Simulation summary

[hybrid DFT (HSE06)] Bi2CdO4 (P42/mbc): theoretical bandgap energy = 3.81 eV
[r2SCAN+rVV10] La3Mg7In4 (Immm), (010) surface: specific surface energy = 1.05 J/m^2
[DFT (r2SCAN)] CuGa9Sc2 (P4/mmm): unscreened free-carrier plasma energy ħω_p = 5.54 eV, lowest principal unscreened plasma frequency = 4.61 eV, lowest bulk plasmon energy = 14.41 eV, −ε_1/ε_2 at 633 nm = 0.57, solar-weighted absorptance of an optically thick sample = 26 %, T_vis of a 10 nm film = 10 %
[SCAN+rVV10] Mn4Pd4Pt5 (I4/m) (remark: doubtful: it includes the strain energy of another functional's geometry): formation energy = -0.50 eV/atom
[DFT (r2SCAN)] Ba2O4Th (Pbam): electron effective mass = 0.73 m_e
[derived from AMSET without the carriers' screening of phonons (r2SCAN's bands fitted to HSE06's, with spin-orbit coupling), and from the phonons' Boltzmann equation (r2SCAN)] AlCuHg2S4 (I-4): peak p-type ZT at 600 K with the lattice thermal conductivity scaled from 300 K = 1.047
[DFT (r2SCAN)] GeMg2Ni2 (Immm): elastic stiffness C44 = 31.8 GPa, elastic stiffness C55 = 39.6 GPa, elastic stiffness C66 = 86.6 GPa
[DFT (r2SCAN)] Au4MnSn (P4/mmm): shear modulus = 23.9 GPa, E = 67.1 GPa, transverse contraction ratio = 0.40, crystal density = 14.4 g/cm3, bulk modulus B = 113 GPa, elastic anisotropy index Aᵁ = 2.5
[DFT (r2SCAN)] CuGa2Ni9 (P4/mmm): net magnetic moment μ = 0.33 μ_B/atom
[r2SCAN+U] F6GaTi (P-1): ω_max = 683 cm⁻¹, frequency of the highest longitudinal optical (LO) mode at the Γ point = 683 cm⁻¹, DOS-weighted average phonon frequency ω_av = 301 cm⁻¹, Debye temperature Θ_D based on the mean phonon frequency ⟨ω⟩ = 577 K, widest phononic band gap = 29 cm⁻¹, ZPE = 55.9 meV per atom
[DFT (r2SCAN)] PaNpVO6 (P-31c): size of the spin moment per neptunium atom with spin-orbit interaction included = 2.58 μ_B, size of the spin moment per vanadium atom with spin-orbit interaction included = 1.44 μ_B, total spin moment M_spin with spin–orbit coupling (SOC) = 4.87 μB per formula unit
[r2SCAN+rVV10] FeFrS2 (C2/c): electron m* at 2° relative to the c axis = 2.0 m_e, electron eff. mass (2° off the (100) normal) = 8.5 m_e, electron effective mass m_e* along the b direction = 40 m_e